According to HSE06 + SOC, positive charge carriers (holes) in Tl$_{2}$P$_{2}$S$_{6}$ [Immm] has a Seebeck coefficient at 300 K (doping 1e+18 per cm³) of 700 μV/K, a Seebeck coefficient at 300 K (doping 1e+19 per cm³) of 502 μV/K, a Seebeck coefficient at 300 K (doping 1e+20 per cm³) of 304 μV/K and a Seebeck coefficient at 300 K (doping 1e+21 per cm³) of 114 μV/K.
According to r2SCAN + SOC, positive charge carriers (holes) in BaTiGeO$_{5}$ [C2/c] has a Seebeck coefficient at 300 K (doping 1e+18 per cm³) of 772 μV/K, a Seebeck coefficient at 300 K (doping 1e+19 per cm³) of 574 μV/K, a Seebeck coefficient at 300 K (doping 1e+20 per cm³) of 376 μV/K and a Seebeck coefficient at 300 K (doping 1e+21 per cm³) of 184 μV/K.
According to r2SCAN + SOC, conduction electrons in orthorhombic KSCN has a Seebeck coefficient at 300 K (doping 1e+18 per cm³) of -580 μV/K, a Seebeck coefficient at 300 K (doping 1e+19 per cm³) of -383 μV/K, a Seebeck coefficient at 300 K (doping 1e+20 per cm³) of -199 μV/K and a Seebeck coefficient at 300 K (doping 1e+21 per cm³) of -68 μV/K.
According to HSE06 + SOC, conduction electrons in LiSrAs [Pnma] has a Seebeck coefficient at 300 K (doping 1e+18 per cm³) of -440 μV/K, a Seebeck coefficient at 300 K (doping 1e+19 per cm³) of -249 μV/K, a Seebeck coefficient at 300 K (doping 1e+20 per cm³) of -116 μV/K and a Seebeck coefficient at 300 K (doping 1e+21 per cm³) of -45 μV/K.
At the r2SCAN + SOC level, conduction electrons in BaSrMgSb$_{2}$ [Cmc2$_{1}$] (remark: The undoped crystal's own electrons and holes change the coefficient by 10 μV/K or more up to 10¹⁸ per cm³ at 900 K, and the second set's often at heavier doping and lower temperature too. Those values hang on the gap, and on giving electrons and holes the same relaxation time. r2SCAN usually makes a gap too narrow. HSE06 gives these bands a gap of 0.86 eV) shows a Seebeck coefficient at 300 K (doping 1e+18 per cm³) of -379 μV/K, a Seebeck coefficient at 300 K (doping 1e+19 per cm³) of -191 μV/K and a Seebeck coefficient at 300 K (doping 1e+20 per cm³) of -58 μV/K.
At the HSE06 + SOC level, conduction electrons in Y$_{3}$Ga$_{5}$TiO$_{14}$ [P321] shows a Seebeck coefficient at 300 K (doping 1e+18 per cm³) of -657 μV/K, a Seebeck coefficient at 300 K (doping 1e+19 per cm³) of -460 μV/K, a Seebeck coefficient at 300 K (doping 1e+20 per cm³) of -266 μV/K and a Seebeck coefficient at 300 K (doping 1e+21 per cm³) of -79 μV/K.
At the HSE06 + SOC level, conduction electrons in MgHg$_{3}$S$_{4}$ [P$\bar{4}$3m] shows a Seebeck coefficient at 300 K (doping 1e+18 per cm³) of -243 μV/K, a Seebeck coefficient at 300 K (doping 1e+19 per cm³) of -88 μV/K and a Seebeck coefficient at 300 K (doping 1e+20 per cm³) of -25 μV/K.
At the r2SCAN + SOC level, conduction electrons in Ba$_{2}$GaHP$_{4}$O$_{14}$ [P$\bar{1}$] shows a Seebeck coefficient at 300 K (doping 1e+18 per cm³) of -407 μV/K, a Seebeck coefficient at 300 K (doping 1e+19 per cm³) of -216 μV/K and a Seebeck coefficient at 300 K (doping 1e+20 per cm³) of -70 μV/K.
According to r2SCAN + SOC, holes in La6CrO12 [R-3] (remark: The undoped crystal's own electrons and holes change the coefficient by 10 μV/K or more up to 10¹⁹ per cm³ at 900 K, and the second set's often at heavier doping and lower temperature too. Those values hang on the gap, and on giving electrons and holes the same relaxation time. r2SCAN usually makes a gap too narrow. HSE06 gives these bands a gap of 2.03 eV; The holes are so heavy that they may hop rather than move in bands, which the calculation assumes) has a Seebeck coefficient at 300 K (doping 1e+18 per cm³) of 766 μV/K, a Seebeck coefficient at 300 K (doping 1e+19 per cm³) of 568 μV/K, a Seebeck coefficient at 300 K (doping 1e+20 per cm³) of 370 μV/K and a Seebeck coefficient at 300 K (doping 1e+21 per cm³) of 179 μV/K.
According to HSE06 + SOC, conduction electrons in Sr$_{2}$Sb$_{2}$O$_{2}$Se$_{3}$ [C2/m] has a Seebeck coefficient at 300 K (doping 1e+18 per cm³) of -470 μV/K, a Seebeck coefficient at 300 K (doping 1e+19 per cm³) of -280 μV/K, a Seebeck coefficient at 300 K (doping 1e+20 per cm³) of -126 μV/K and a Seebeck coefficient at 300 K (doping 1e+21 per cm³) of -35 μV/K.
According to r2SCAN + SOC, conduction electrons in SrLaAuO$_{3}$ [Cmcm] has a Seebeck coefficient at 300 K (doping 1e+18 per cm³) of -597 μV/K, a Seebeck coefficient at 300 K (doping 1e+19 per cm³) of -398 μV/K, a Seebeck coefficient at 300 K (doping 1e+20 per cm³) of -201 μV/K and a Seebeck coefficient at 300 K (doping 1e+21 per cm³) of -36 μV/K.
According to HSE06 + SOC, positive charge carriers (holes) in BaAg$_{2}$S$_{2}$ [P$\bar{3}$m1] has a Seebeck coefficient at 300 K (doping 1e+18 per cm³) of 548 μV/K, a Seebeck coefficient at 300 K (doping 1e+19 per cm³) of 353 μV/K, a Seebeck coefficient at 300 K (doping 1e+20 per cm³) of 183 μV/K and a Seebeck coefficient at 300 K (doping 1e+21 per cm³) of 85 μV/K.
According to HSE06 + SOC, conduction electrons in MgZnS$_{2}$ [Pmc2$_{1}$] has a Seebeck coefficient at 300 K (doping 1e+18 per cm³) of -310 μV/K, a Seebeck coefficient at 300 K (doping 1e+19 per cm³) of -133 μV/K and a Seebeck coefficient at 300 K (doping 1e+20 per cm³) of -35 μV/K.
At the r2SCAN + SOC level, positive charge carriers (holes) in Sr$_{2}$SiSe$_{2}$S$_{2}$ [P2$_{1}$/m] shows a Seebeck coefficient at 300 K (doping 1e+18 per cm³) of 605 μV/K, a Seebeck coefficient at 300 K (doping 1e+19 per cm³) of 407 μV/K, a Seebeck coefficient at 300 K (doping 1e+20 per cm³) of 211 μV/K and a Seebeck coefficient at 300 K (doping 1e+21 per cm³) of 50 μV/K.
According to r2SCAN + SOC, positive charge carriers (holes) in SrAg$_{2}$Ge$_{2}$ [I4/mmm] (remark: The undoped crystal's own electrons and holes change the coefficient by 10 μV/K or more up to 10²⁰ per cm³ at 300 K, up to 10²¹ at 600 K and up to 10²¹ at 900 K, and the second set's often at heavier doping and lower temperature too. Those values hang on the overlap, and on giving electrons and holes the same relaxation time. r2SCAN can close a real gap) has a Seebeck coefficient at 300 K (doping 1e+18 per cm³) of 2 μV/K, a Seebeck coefficient at 300 K (doping 1e+19 per cm³) of 2 μV/K, a Seebeck coefficient at 300 K (doping 1e+20 per cm³) of 2 μV/K and a Seebeck coefficient at 300 K (doping 1e+21 per cm³) of 2 μV/K.
At the HSE06 + SOC level, positive charge carriers (holes) in MoO$_{3}$ [Pna2$_{1}$] shows a Seebeck coefficient at 300 K (doping 1e+18 per cm³) of 771 μV/K, a Seebeck coefficient at 300 K (doping 1e+19 per cm³) of 573 μV/K, a Seebeck coefficient at 300 K (doping 1e+20 per cm³) of 378 μV/K and a Seebeck coefficient at 300 K (doping 1e+21 per cm³) of 197 μV/K.
According to HSE06 + SOC, conduction electrons in RhAs$_{2}$ [P2$_{1}$/c] has a Seebeck coefficient at 300 K (doping 1e+18 per cm³) of -590 μV/K, a Seebeck coefficient at 300 K (doping 1e+19 per cm³) of -396 μV/K, a Seebeck coefficient at 300 K (doping 1e+20 per cm³) of -224 μV/K and a Seebeck coefficient at 300 K (doping 1e+21 per cm³) of -104 μV/K.
According to r2SCAN + SOC, conduction electrons in NaSr$_{2}$IO$_{6}$ [P2$_{1}$/c] has a Seebeck coefficient at 300 K (doping 1e+18 per cm³) of -434 μV/K, a Seebeck coefficient at 300 K (doping 1e+19 per cm³) of -242 μV/K, a Seebeck coefficient at 300 K (doping 1e+20 per cm³) of -86 μV/K and a Seebeck coefficient at 300 K (doping 1e+21 per cm³) of -22 μV/K.
At the r2SCAN + SOC level, conduction electrons in MgZn$_{3}$S$_{4}$ [Pm] shows a Seebeck coefficient at 300 K (doping 1e+18 per cm³) of -298 μV/K, a Seebeck coefficient at 300 K (doping 1e+19 per cm³) of -124 μV/K and a Seebeck coefficient at 300 K (doping 1e+20 per cm³) of -33 μV/K.
According to HSE06 + SOC, positive charge carriers (holes) in Ag$_{2}$Ga$_{2}$GeO$_{6}$ [C2/m] has a Seebeck coefficient at 300 K (doping 1e+18 per cm³) of 638 μV/K, a Seebeck coefficient at 300 K (doping 1e+19 per cm³) of 440 μV/K, a Seebeck coefficient at 300 K (doping 1e+20 per cm³) of 245 μV/K and a Seebeck coefficient at 300 K (doping 1e+21 per cm³) of 74 μV/K.
At the r2SCAN + SOC level, conduction electrons in La$_{2}$Ti$_{3}$O$_{9}$ [P$\bar{1}$] shows a Seebeck coefficient at 300 K (doping 1e+18 per cm³) of -673 μV/K, a Seebeck coefficient at 300 K (doping 1e+19 per cm³) of -475 μV/K, a Seebeck coefficient at 300 K (doping 1e+20 per cm³) of -277 μV/K and a Seebeck coefficient at 300 K (doping 1e+21 per cm³) of -74 μV/K.
According to r2SCAN + SOC, holes in Ba3(PSe4)(PO4) [P-1] has a Seebeck coefficient at 300 K (doping 1e+18 per cm³) of 517 μV/K, a Seebeck coefficient at 300 K (doping 1e+19 per cm³) of 319 μV/K, a Seebeck coefficient at 300 K (doping 1e+20 per cm³) of 125 μV/K and a Seebeck coefficient at 300 K (doping 1e+21 per cm³) of 27 μV/K.
According to HSE06 + SOC, conduction electrons in YScW$_{2}$N$_{6}$ [C2/c] has a Seebeck coefficient at 300 K (doping 1e+18 per cm³) of -583 μV/K, a Seebeck coefficient at 300 K (doping 1e+19 per cm³) of -385 μV/K, a Seebeck coefficient at 300 K (doping 1e+20 per cm³) of -194 μV/K and a Seebeck coefficient at 300 K (doping 1e+21 per cm³) of -57 μV/K.
According to r2SCAN + SOC, conduction electrons in AgIn$_{3}$Sb$_{2}$Te$_{2}$ [P$\bar{4}$m2] (remark: The undoped crystal's own electrons and holes change the coefficient by 10 μV/K or more up to 10¹⁸ per cm³ at 600 K and up to 10¹⁹ at 900 K, and the second set's often at heavier doping and lower temperature too. Those values hang on the gap, and on giving electrons and holes the same relaxation time. r2SCAN usually makes a gap too narrow. HSE06 gives these bands a gap of 0.27 eV) has a Seebeck coefficient at 300 K (doping 1e+18 per cm³) of -87 μV/K and a Seebeck coefficient at 300 K (doping 1e+19 per cm³) of -44 μV/K.
According to r2SCAN + SOC, conduction electrons in SrTa$_{2}$O$_{6}$ [C2/m] has a Seebeck coefficient at 300 K (doping 1e+18 per cm³) of -570 μV/K, a Seebeck coefficient at 300 K (doping 1e+19 per cm³) of -373 μV/K, a Seebeck coefficient at 300 K (doping 1e+20 per cm³) of -188 μV/K and a Seebeck coefficient at 300 K (doping 1e+21 per cm³) of -92 μV/K.
According to HSE06 + SOC, positive charge carriers (holes) in SrCaZnAsP [Cmc2$_{1}$] has a Seebeck coefficient at 300 K (doping 1e+18 per cm³) of 426 μV/K, a Seebeck coefficient at 300 K (doping 1e+19 per cm³) of 241 μV/K, a Seebeck coefficient at 300 K (doping 1e+20 per cm³) of 99 μV/K and a Seebeck coefficient at 300 K (doping 1e+21 per cm³) of 37 μV/K.
According to DFT-HSE06, conduction electrons in DyCdGa [P$\bar{6}$2m] has a Seebeck coefficient at 300 K (doping 1e+18 per cm³) of -11 μV/K, a Seebeck coefficient at 300 K (doping 1e+19 per cm³) of -11 μV/K, a Seebeck coefficient at 300 K (doping 1e+20 per cm³) of -11 μV/K and a Seebeck coefficient at 300 K (doping 1e+21 per cm³) of -11 μV/K.
At the HSE06 + SOC level, electrons in Ba4MgSi2N6 [Fddd] shows a Seebeck coefficient at 300 K (doping 1e+18 per cm³) of -540 μV/K, a Seebeck coefficient at 300 K (doping 1e+19 per cm³) of -342 μV/K, a Seebeck coefficient at 300 K (doping 1e+20 per cm³) of -157 μV/K and a Seebeck coefficient at 300 K (doping 1e+21 per cm³) of -36 μV/K.
According to HSE06 + SOC, holes in Ir4Si5 [P21/m] has a Seebeck coefficient at 300 K (doping 1e+18 per cm³) of -2 μV/K, a Seebeck coefficient at 300 K (doping 1e+19 per cm³) of -2 μV/K, a Seebeck coefficient at 300 K (doping 1e+20 per cm³) of -1 μV/K and a Seebeck coefficient at 300 K (doping 1e+21 per cm³) of -2 μV/K.
At the r2SCAN + SOC level, positive charge carriers (holes) in CaGeF$_{6}$ [R$\bar{3}$] (remark: The holes are so heavy that they may hop rather than move in bands, which the calculation assumes) shows a Seebeck coefficient at 300 K (doping 1e+18 per cm³) of 920 μV/K, a Seebeck coefficient at 300 K (doping 1e+19 per cm³) of 722 μV/K, a Seebeck coefficient at 300 K (doping 1e+20 per cm³) of 523 μV/K and a Seebeck coefficient at 300 K (doping 1e+21 per cm³) of 327 μV/K.
At the r2SCAN + SOC level, positive charge carriers (holes) in Al$_{4}$GeO$_{8}$ [C2/m] (remark: The holes are so heavy that they may hop rather than move in bands, which the calculation assumes) shows a Seebeck coefficient at 300 K (doping 1e+18 per cm³) of 714 μV/K, a Seebeck coefficient at 300 K (doping 1e+19 per cm³) of 516 μV/K, a Seebeck coefficient at 300 K (doping 1e+20 per cm³) of 317 μV/K and a Seebeck coefficient at 300 K (doping 1e+21 per cm³) of 124 μV/K.
At the HSE06 + SOC level, conduction electrons in Sc$_{4}$C$_{3}$ [I$\bar{4}$3d] shows a Seebeck coefficient at 300 K (doping 1e+18 per cm³) of -487 μV/K, a Seebeck coefficient at 300 K (doping 1e+19 per cm³) of -293 μV/K, a Seebeck coefficient at 300 K (doping 1e+20 per cm³) of -128 μV/K and a Seebeck coefficient at 300 K (doping 1e+21 per cm³) of -56 μV/K.